Q: What does r2SCAN give for AlHfNiPd (P6$_3$mc, No. 186)?
A: The shear modulus μ is 63.1 GPa, the Young's modulus is 168 GPa, the Poisson coefficient is 0.33, the calculated density is 9.90 g/cm³, the bulk modulus under hydrostatic loading is 166 GPa and the universal anisotropy is 0.05.

Q: What does r2SCAN give for LaRhRuSi$_2$ (I$\bar{4}$m2, No. 119)?
A: The shear modulus μ is 88.2 GPa, the Young's modulus is 216 GPa, the Poisson coefficient is 0.23, the calculated density is 7.47 g/cm³, the bulk modulus under hydrostatic loading is 125 GPa and the universal anisotropy is 0.49.

Q: What does r2SCAN give for Al$_4$LaPt$_2$Si (P4/nmm, No. 129)?
A: The shear modulus μ is 60.0 GPa, the Young's modulus is 154 GPa, the Poisson coefficient is 0.29, the calculated density is 7.44 g/cm³, the bulk modulus under hydrostatic loading is 121 GPa and the universal anisotropy is 0.12.

Task: estimate the r2SCAN result for Ag3Sc3TiSe8 (R-3m).
Answer: shear modulus μ 15.7 GPa, Young's modulus 43.3 GPa, Poisson coefficient 0.38, calculated density 5.49 g/cm³, bulk modulus under hydrostatic loading 58.4 GPa and universal anisotropy 5.9

Task: estimate the r2SCAN result for AuLaSn (P6$_3$mc, No. 186).
Answer: shear modulus μ 36 GPa and Young's modulus 93 GPa

Q: What does r2SCAN give for B$_4$MnTi$_3$ (Pmmm, No. 47)?
A: The shear modulus μ is 183 GPa and the Young's modulus is 430 GPa.

Task: estimate the r2SCAN result for Ag$_2$Al$_2$Ca (P4/nmm, No. 129).
Answer: shear modulus μ 21.3 GPa, Young's modulus 58.0 GPa, Poisson coefficient 0.36, calculated density 4.99 g/cm³, bulk modulus under hydrostatic loading 68.8 GPa and universal anisotropy 1.1

Task: estimate the PBEsol result for Y4CON2 (R-3m).
Answer: shear modulus μ 88 GPa and Young's modulus 219 GPa